Computed values

r2SCAN+rVV10 run on Al2 Be1 N4 Sn2 [Pmc2₁, #26] finished: magnetic moment per formula unit = 0.00 μB
PBE run on Co1 Fe1 Ni1 [I4mm, #107] finished: total magnetic moment = 4.88 μB/formula unit
r2SCAN run on Li6 Mn1 O4 [P4₂/nmc, #137] (remark: other calculations of this phase find no net moment) finished: net magnetic moment = 5.00 μB per formula unit
r2SCAN run on La2Pd3In4 [Pnma] finished: M_tot per f.u. = 0.00 μB
r2SCAN run on B4 Mg2 O10 Zr1 [Pc, #7] finished: magnetic moment = 0.00 μB per formula unit
SCAN run on Sr2RuNbO6 [P4/mmm] finished: total spin moment = 1.17 μB per formula unit
r2SCAN run on AgScIr2O6 [P-1] (remark: the magnetic order is undecided) finished: magnetic moment per formula unit = 0.37 μB
r2SCAN+rVV10 run on Al2 Bi1 P1 [I4̄2d, #122] finished: magnetic moment = 0.00 μB/formula unit
r2SCAN+D4 run on P2 Te3 [Cm, #8] finished: total spin moment = 0.00 μB per formula unit
r2SCAN run on Hf2IrPt4Au [P-62m] finished: magnetic moment per formula unit = 0.00 μB
r2SCAN+rVV10 run on B1 Cu1 Hg2 Se4 [I4̄2m, #121] finished: magnetic moment per formula unit = 0.00 μB
AM05 run on Mn1 Zn6 [Cmmm, #65] (remark: another spin order may be lower) finished: net moment = 2.65 μB/formula unit
r2SCAN+U run on Fe1 Mn1 O6 Sr2 [P4/mmm, #123] (remark: the magnetic order is undecided) finished: magnetic moment = 0.00 μB per formula unit
r2SCAN+rVV10 run on NaPd4P2 [P4/nmm] finished: total spin moment per formula unit = 0.00 μB
r2SCAN run on C3 Sn2 Ta4 [P3̄m1, #164] finished: net moment per formula unit = 0.00 μB
r2SCAN+SOC run on O2 Pr2 S1 [P3̄m1, #164] (remark: other calculations of this phase find no net moment) finished: total spin moment = 3.97 μB per formula unit
PBE run on Mo1 S2 Ti1 [P3̄m1, #164] finished: magnetic moment per formula unit = 0.00 μB
AM05 run on PtCoNi [P3m1] (remark: another spin order may be lower) finished: total magnetic moment = 2.80 μB/formula unit
r2SCAN+rVV10 run on Sr13Sn5Te18 [Cm] finished: total spin moment = 0.00 μB/formula unit
r2SCAN+rVV10 run on Cu1 O3 Ta1 [R3̄c, #167] finished: total magnetic moment per formula unit = 0.00 μB
r2SCAN run on Mn1 Mo2 Y1 [P1̄, #2] (remark: the magnetic order is undecided) finished: net magnetic moment = 0.4 μB per formula unit
r2SCAN run on EuB2O4 [Pbcn] finished: M_tot per f.u. = 7.0 μB
r2SCAN+rVV10 run on B4 S3 Se3 [P6₃/m, #176] finished: net magnetic moment = 0.00 μB per formula unit
r2SCAN run on SrCaB₁₀C₄N₄H₆ [Cm, #8] finished: magnetic moment = 0.00 μB/formula unit
r2SCAN run on As1 Pt1 S1 [Pca2₁, #29] finished: total magnetic moment = 0.00 μB/formula unit
r2SCAN run on Sc3SbSe2 [C2/c] finished: net magnetic moment = 0.00 μB/formula unit
r2SCAN run on C3 Mg4 Se1 Y2 [P2₁/c, #14] finished: net moment per formula unit = 0.00 μB
r2SCANh run on MgZn31O16Se16 [C2] finished: net moment per formula unit = 0.00 μB
PBE run on Ca1 In1 Ni4 [F4̄3m, #216] finished: total spin moment = 0.00 μB/formula unit
LDA run on Ba1 Fe1 O6 Se1 [P312, #149] (remark: another spin order may be lower) finished: net magnetic moment = 2.00 μB per formula unit
r2SCAN+rVV10 run on Cd1 Na2 [Ibam, #72] finished: net magnetic moment = 0.00 μB/formula unit
PBE run on Os3 V1 [Pm3̄m, #221] finished: net magnetic moment = 0.00 μB/formula unit